Calculated properties

Formula, Symmetry, Theory, Result
GaAl2N2P, P21, GGA-PBE, unit-cell volume (12 atoms) 163.6 Å³; volume per atom 13.64 Å³
Lu3NiPd2In3, No. 189, r2SCAN meta-GGA, volume of the unit cell (9 atoms) 181.3 Å³
Ag2ZnGa2S5, No. 8, PET-MAD-S 1.6 (machine-learned potential), volume of the conventional unit cell (Z = 2) 422.4 Å³; volume per atom 21.12 Å³
TaNbAsN, Pc, PET-OMAD-S (machine-learned potential), unit cell volume (8 atoms) 127.4 Å³
SrSnS2, No. 8, PET-OMAD-S (machine-learned potential), conventional cell volume (Z = 2) 204.6 Å³
TaNbPt, No. 129, SevenNet-l3i5 (machine-learned potential), volume of the unit cell (6 atoms) 105.2 Å³
Pt5Au, No. 123, LAK, volume of the conventional unit cell 99.35 Å³; number of atoms in the cell 6; volume per atom 16.56 Å³
CoPt2Pd2, I4/mmm, EAM (force field), unit cell volume (Z = 2) 139.6 Å³
Rh3Cu2Sb, No. 164, r2SCAN meta-GGA, cell volume V 84.00 Å³; number of atoms in the cell 6; volume per atom 14.00 Å³
Cd3BeS2Se2, No. 160, PET-OMat-S (machine-learned potential), "conventional cell volume (hexagonal axes, Z = 3) 595.0 Å³; volume per atom 24.79 Å³"
Y2Pt6B, No. 225, HSEsol, unit cell volume (36 atoms) 570.5 Å³
VW2NbSi8, P4/mmm, GGA-PBEsol, unit cell volume 161.0 Å³; number of atoms in the cell 12; volume per atom 13.42 Å³